| formula | space group | theory | result |
|---|---|---|---|
| Y₃TcO₇ | C222₁ | r2SCAN meta-GGA | conventional cell volume (44 atoms) 577.3 Å³ |
| TiHfCN | R3m | r2SCAN meta-GGA | conventional cell volume (hexagonal axes) 131.5 Å³; number of atoms in the cell 12 |
| Fe₃SiO₅ | P-31m | r2SCAN+U | conventional cell volume 232.6 Å³; number of formula units Z 2; volume per atom 12.92 Å³ |
| BaMg₂Bi₂ | P-3m1 | r2SCAN+rVV10 | conventional cell volume 169.0 Å³; number of formula units Z 1 |
| Ca₆Cu₁₄MgZn₂Ag | R3m | DFT (PBEsol) | conventional cell volume (hexagonal axes) 1177 Å³; number of atoms in the cell 72 |
| InGaAlP3 | Cm | PET-OMat-S+D3(BJ) (machine-learned potential) | conventional cell volume (Z = 2) 261.9 Å³; volume per atom 21.82 Å³ |
| Mo₃W₅ | Pmm2 | r2SCAN+SOC | conventional cell volume 128.4 Å³; number of formula units Z 1; volume per atom 16.05 Å³ |
| BaNi₂Te₂ | I4/mmm | r2SCAN meta-GGA | conventional cell volume 238.3 Å³; number of atoms in the cell 10 |
| wurtzite beryllium telluride | P6₃mc | DFT (PBEsol) | conventional cell volume (Z = 2) 88.35 Å³ |
| Sr₂OsH₆ | Fm-3m | DFT (PBEsol) | conventional cell volume (Z = 4) 429.5 Å³; volume per atom 11.93 Å³ |
| RhPb₂ | I4/mcm | DFT (PBEsol) | conventional cell volume (Z = 4) 259.3 Å³; volume per atom 21.61 Å³ |
| AlB2-type tantalum diboride | P6/mmm | DFT (PBEsol) | conventional cell volume 27.09 Å³; number of atoms in the cell 3; volume per atom 9.030 Å³ |
| Cd₅SeTe₄ | I-4 | DFT (PBEsol) | conventional cell volume 658.6 Å³; number of atoms in the cell 20 |
| SrCa₅Se₆ | C2/m | HSE06 hybrid DFT | conventional cell volume 648.6 Å³; number of atoms in the cell 24 |
| Y₂Mg₃Pd₄ | P-3m1 | r2SCAN meta-GGA | conventional cell volume (9 atoms) 173.3 Å³ |
| KNaTaNbO₆ | Pmmm | DFT (PBEsol) | conventional cell volume 124.9 Å³; number of formula units Z 1; volume per atom 12.49 Å³ |
| Ca₂CrO₄ | Pnma | r2SCAN+U | conventional cell volume (28 atoms) 403.8 Å³ |
| Al₆WO₁₂ | R-3 | HSE06 hybrid DFT | conventional cell volume (hexagonal axes) 1008 Å³; number of formula units Z 6 |
| AgCuAl2Te4 | I-4 | r2SCAN meta-GGA | conventional cell volume 463.7 Å³; number of atoms in the cell 16 |
| Bi₅Fe₂O₁₂ | C2/m | r2SCAN meta-GGA | conventional cell volume (Z = 2) 520.2 Å³ |
| Cs₂NaYbF₆ | Fm-3m | SevenNet-0 (machine-learned potential) | conventional cell volume 770.1 Å³; number of atoms in the cell 40; volume per atom 19.25 Å³ |
| Ti₇Ta₂O₇N₂ | Amm2 | r2SCAN meta-GGA | conventional cell volume 377.3 Å³; number of formula units Z 2 |
| CrB4 | Immm | r2SCAN meta-GGA | conventional cell volume (10 atoms) 73.60 Å³ |
| SrCaInN | Cmcm | r2SCAN meta-GGA | conventional cell volume (16 atoms) 390.2 Å³ |
| FeCl3 | C2/m | r2SCAN+rVV10 | conventional cell volume 370.2 Å³; number of formula units Z 4; volume per atom 23.14 Å³ |
| CuPt-type InGaAs₂ | - | DFT (PBEsol) | conventional cell volume (hexagonal axes) 305.6 Å³; number of formula units Z 3 |
| Pt₄Ni₅ | I4/mmm | MEAM (force field) | conventional cell volume 230.1 Å³; number of formula units Z 2; volume per atom 12.78 Å³ |
| Cs₃P | P6/mmm | DFT (PBEsol) | conventional cell volume (Z = 1) 242.7 Å³; volume per atom 60.69 Å³ |
| HgCdSTe | P3m1 | DFT-LDA | conventional cell volume 113.8 Å³; number of formula units Z 1 |
| Ca₂HfRuO₆ | I4/m | DFT (PBEsol) | conventional cell volume (Z = 2) 239.8 Å³ |
| IrGaO₄ | I4₁md | rMS-RPBEl | conventional cell volume 253.6 Å³; number of formula units Z 4 |
| Mg₂NbO₃ | P-3m1 | r2SCAN meta-GGA | conventional cell volume (6 atoms) 58.05 Å³; volume per atom 9.675 Å³ |